Calculated properties

formula, space group, functional, result
AuIn₈Sn₂, "C2/m, monoclinic", r2SCAN, ε2^inter(3 eV) 7.0; ε2^inter(5 eV) 1.8
MgRh₂Al₂, "P4/mbm, tetragonal", r2SCAN, ε2^inter(3 eV) 8.2; ε2^inter(5 eV) 7.8
Mg4Pt2AlGe, P-6m2, r2SCAN, ε2^inter(3 eV) 12; ε2^inter(5 eV) 7.5
ordered TiNiCuIn₀.₅Al₀.₅, "P4̄m2, tetragonal", r2SCAN, ε2^inter(0.5 eV) 23; ε2^inter(0.75 eV) 38; ε2^inter(1 eV) 45; ε2^inter(1.25 eV) 29; ε2^inter(1.5 eV) 18; ε2^inter(2 eV) 14